First-principles data

RaAg2SnS4 (I222) was studied in r2SCAN+rVV10, where its m_h* (∥ b) equals 0.39 mₑ, its a-axis hole mass m_h,a equals 0.46 mₑ and its m_h* (∥ c) equals 0.76 mₑ.
Within PBEsol, ordered LaInTe₀.₅Se₁.₅ (Pm, No. 6) is found to have a heat of formation of -1.31 eV per atom.
B11 AgTi was studied in r²SCAN, where its intrinsic resistivity at 300 K equals 10.9 μΩ·cm.
Am1 F11 Zr2 (Ibam, No. 72) was studied in r²SCAN, where its energy above the convex hull equals 14 meV atom⁻¹, its E_coh equals 5.69 eV per atom, its density equals 4.90 g/cc and its SOC-corrected formation energy equals -4.035 eV per atom.
Within r²SCAN, ScTi2 (Cmcm) is found to have an elastic tensor component C11 of 111 GPa, an elastic tensor component C12 of 70.7 GPa, an elastic tensor component C13 of 58.6 GPa, an elastic tensor component C22 of 143 GPa, an elastic tensor component C23 of 36.1 GPa and an elastic tensor component C33 of 154 GPa.
Within HSE06, Cu at an interstitial site (Cuᵢ) in Si–N–O glass (36.4 at.% Si, 18.2 at.% N and 45.5 at.% O) (site-to-site average) (remark: this method failed its lab check in oxides; a learned potential made the glass; HSE06 spreads holes too much in silica; often metastable) is found to have an E(1+/2+) - E_VBM of -0.32 eV and an E_CBM - E(1+/2+) of 5.77 eV.
Within r²SCAN, iridium-193 Mössbauer spectra of Ir1 Pt1 Ru1 Ta1 (Pmmm, No. 47) is found to have a chemical isomer shift of Ir relative to iridium metal of 0.58 mm/s.
Nb1 O2 (P2₁/c, No. 14) was studied in r2SCAN with spin–orbit coupling (remark: The undoped crystal's own electrons and holes change the coefficient by 10 μV/K or more up to 10¹⁸ per cm³ at 300 K, up to 10²⁰ at 600 K and up to 10²¹ at 900 K, and the second set's often at heavier doping and lower temperature too. Those values, of which some even have their sign reversed, hang on the gap, and on giving electrons and holes the same relaxation time. r2SCAN usually makes a gap too narrow. HSE06 gives these bands a gap of 0.99 eV), where its ratio of electrical conductivity to relaxation time along the highest-conductivity axis at room temperature without doping equals 0.012 ×10¹⁸ per Ω m s, its ratio of electrical conductivity to relaxation time along the highest-conductivity axis at 600 K without doping equals 0.93 ×10¹⁸ per Ω m s, its ratio of electrical conductivity to relaxation time along the highest-conductivity axis at 900 K without doping equals 4.2 ×10¹⁸ per Ω m s, its second-highest principal conductivity over scattering time at room temperature without doping equals 0.0062 ×10¹⁸ per Ω m s, its second-highest principal conductivity over scattering time at 600 K without doping equals 0.51 ×10¹⁸ per Ω m s and its second-highest principal conductivity over scattering time at 900 K without doping equals 2.3 ×10¹⁸ per Ω m s.
Within LDA (VWN), a two-dimensional crystal of CdI2-type VBr₂ (1 layer thick) (remark: not the ground state) is found to have a largest local magnetic moment (spin contribution) of 2.599 Bohr magnetons.
Sr2Pd3Ag (P63/mmc) was studied in r²SCAN, where its bare Drude plasma energy equals 3.09 eV, its minimum unscreened plasma energy over polarizations equals 3.01 eV, its ħω of the lowest plasmon equals 7.45 eV, its −ε_1/ε_2 at 633 nm equals 0.07, its absorptance averaged over the solar spectrum in the opaque limit equals 46 % and its visible light transmission (VLT) through a 10 nm film equals 29 %.
a film of LuB₂ on AlGaAs₂(110) was studied in r2SCAN with HSE06 band edges (remark: this method failed its lab check), where its electron barrier height equals 0.85 eV and its hole barrier height equals 0.89 eV.
Within r2SCAN with spin–orbit coupling, Co2Ni5Rh5 (C2/m) is found to have a m_orb(Co) for M ∥ b of 0.080 Bohr magnetons.
Within r2SCAN with spin–orbit coupling, electrons in ZnGa4As4S (R3m) is found to have a peak thermoelectric power factor per relaxation time at room temperature for a thermopower magnitude of 100 μV/K or more of 1.0 ×10¹⁰ W/(m K² s) and a peak thermoelectric power factor per relaxation time at 600 K for a thermopower magnitude of 100 μV/K or more of 22 ×10¹⁰ W/(m K² s).
ordered SnSSe₀.₅Te₀.₅ (P3m1, No. 156) (-1% strain applied along the [11̄00] axis) was studied in rVV10, where its V/N equals 26.6 A^3/atom.
Within rev-vdW-DF2, ordered Mg₀.₄Cd₀.₆Se₀.₆Te₀.₄ (R3m, No. 160) is found to have a calculated lowest direct bandgap of 0.285 eV.
Bi2 Fr1 Na2 Rb3 (P3m1, No. 156) was studied in r2SCAN+rVV10, where its d_NN(Na–Bi) equals 3.35 Å, its d_NN(Rb–Na) equals 3.83 Å, its d_NN(Rb–Bi) equals 3.85 Å and its d_NN(Fr–Bi) equals 3.97 Å.